Computed values

* ZrNbB₄ (P6/mmm): isotropic Eliashberg theory in r2SCAN T_c (iso. Eliashberg, r2SCAN, incl. any SOC correction) 0.4 K
* cubic Laves phase TaBe₂, spin-orbit: if heavy: Eliashberg theory (on r2SCAN's linear response, with PBEsol's spin-orbit correction) T_c (iso. Eliashberg, r2SCAN, incl. any SOC correction) 0.0 K, T_c (anisotropic Eliashberg, r2SCAN, any SOC correction included) 0.0 K, electron-phonon mass enhancement parameter λ at the r2SCAN level, after any spin-orbit coupling correction 0.30, ω_log (r2SCAN, with any SOC correction) 23.4 meV, electronic heat capacity coefficient calculated with r2SCAN, after any correction for spin-orbit interaction 3.68 mJ/(mol K²), λ_ep⟨(ħω)²⟩ in r²SCAN, including any correction for spin–orbit coupling 385 meV²